{"formula": "Fe7Mn", "sg": "Cmmm", "xc": "DFT-PBE", "cell volume [Å³]": 180.8, "number of formula units Z": 2}
{"formula": "potassium pyrosulphate (K2S2O7)", "sg": "C2", "xc": "r2SCAN+rVV10", "conventional cell volume (Z = 2) [Å³]": 349.4}
{"formula": "Mg4SiGe3N8", "sg": "P-4", "xc": "hybrid DFT (HSE06)", "unit cell volume [Å³]": 181.7, "number of formula units Z": 1}
{"formula": "NaBe4As3", "sg": "R-3m", "xc": "optB86b-vdW", "volume of the unit cell (hexagonal axes) [Å³]": 386.2, "number of formula units Z": 3, "volume per atom [Å³]": 16.09}
{"formula": "copper tungsten sulfide (Cu2WS4)", "sg": "P-42c", "xc": "DFT (r2SCAN)", "unit cell volume (Z = 2) [Å³]": 318.6}
{"formula": "GeCr2SiSe6", "sg": "R3", "xc": "rVV10", "unit cell volume (hexagonal axes) [Å³]": 686.9, "number of formula units Z": 3}
{"formula": "Li3Ti3Ir3SnSi2", "sg": "Imm2", "xc": "hybrid DFT (HSE06)", "unit cell volume [Å³]": 330.8, "number of formula units Z": 2, "volume per atom [Å³]": 13.78}
{"formula": "Bi4As2Te3", "sg": "P-3m1", "xc": "rev-vdW-DF2", "cell volume (Z = 1) [Å³]": 281.4}
{"formula": "Mg3InN3", "sg": "P63/mmc", "xc": "DFT (r2SCAN)", "unit cell volume [Å³]": 174.4, "number of formula units Z": 2}
{"formula": "Ti4V2Ge5", "sg": "Ibam", "xc": "HSE12", "cell volume V (44 atoms) [Å³]": 650.1}
{"formula": "Ga3As2Sb", "sg": "P31m", "xc": "DFT-PBEsol", "volume of the unit cell (12 atoms) [Å³]": 294.6}
{"formula": "C22H16Cl4CuS18", "sg": "P-1", "xc": "r2SCAN+rVV10", "volume of the conventional unit cell (Z = 1) [Å³]": 891.8}
{"formula": "CaIn2P2", "sg": "P63/mmc", "xc": "r2SCAN+rVV10", "volume of the unit cell [Å³]": 245.1, "number of atoms in the cell": 10}
{"formula": "GeC3O8", "sg": "C2", "xc": "SevenNet-l3i5+D3(BJ) (machine-learned potential)", "unit-cell volume [Å³]": 219.7, "number of atoms in the cell": 24}
{"formula": "KNaMoO2F4", "sg": "P4/nmm", "xc": "PET-OMat-S (machine-learned potential)", "unit cell volume [Å³]": 311.7, "number of atoms in the cell": 18}
{"formula": "disodium tin trioxide (Na2SnO3)", "sg": "C2/c", "xc": "DFT (r2SCAN)", "cell volume V (48 atoms) [Å³]": 576.5, "volume per atom [Å³]": 12.01}
{"formula": "Lu2InGaO6", "sg": "P-6m2", "xc": "MACE-MPA-0 (machine-learned potential)", "conventional cell volume [Å³]": 130.7, "number of formula units Z": 1}
{"formula": "LaAlGa2O6", "sg": "R-3", "xc": "DFT (r2SCAN)", "cell volume (hexagonal axes, Z = 3) [Å³]": 373.2, "volume per atom [Å³]": 12.44}
{"formula": "LaRh2GaGe", "sg": "I4mm", "xc": "DFT (LDA)", "unit cell volume [Å³]": 179.2, "number of formula units Z": 2, "volume per atom [Å³]": 17.92}
{"formula": "GaAlP2", "sg": "R3m", "xc": "PET-OMAD-S (machine-learned potential)", "unit cell volume (hexagonal axes) [Å³]": 243.5, "number of formula units Z": 3}
{"formula": "Ag2HgSnSe2S2", "sg": "C2", "xc": "r2SCAN+rVV10", "volume of the unit cell (Z = 2) [Å³]": 411.7}
{"formula": "HfSn2", "sg": "Cmcm", "xc": "DFT-PBEsol", "unit cell volume [Å³]": 265.5, "number of atoms in the cell": 12}
{"formula": "scandium orthotantalate (ScTaO4)", "sg": "Pmn21", "xc": "DFT (r2SCAN)", "cell volume (12 atoms) [Å³]": 233.6}
{"formula": "Si5Ge", "sg": "P21", "xc": "Tersoff (force field)", "unit cell volume (Z = 2) [Å³]": 231.0}
{"formula": "CrPC", "sg": "R-3m", "xc": "rev-vdW-DF2", "conventional cell volume (hexagonal axes, 18 atoms) [Å³]": 195.9, "volume per atom [Å³]": 10.89}
{"formula": "V6Cr5Co", "sg": "Immm", "xc": "DFT (r2SCAN)", "unit-cell volume [Å³]": 299.5, "number of atoms in the cell": 24, "volume per atom [Å³]": 12.48}
{"formula": "Zr2GeC", "sg": "R-3m", "xc": "DFT (LDA)", "volume of the conventional unit cell (hexagonal axes, 12 atoms) [Å³]": 188.5, "volume per atom [Å³]": 15.71}
{"formula": "Zr5MoRh4", "sg": "P4/mmm", "xc": "PET-OMat-S (machine-learned potential)", "unit cell volume [Å³]": 180.2, "number of formula units Z": 1, "volume per atom [Å³]": 18.02}
{"formula": "Pd6P", "sg": "P4/mmm", "xc": "DFT (r2SCAN)", "unit-cell volume (Z = 1) [Å³]": 104.8, "volume per atom [Å³]": 14.97}
{"formula": "K2CaTiS4", "sg": "P2/m", "xc": "DFT (r2SCAN)", "volume of the unit cell [Å³]": 188.7, "number of formula units Z": 1}
{"formula": "BaSrPbTiO6", "sg": "I-4", "xc": "DFT (r2SCAN)", "conventional cell volume [Å³]": 274.4, "number of atoms in the cell": 20}
{"formula": "Ag2InAlTe2Se2", "sg": "P1", "xc": "r2SCAN50", "volume of the unit cell [Å³]": 229.4, "number of formula units Z": 1}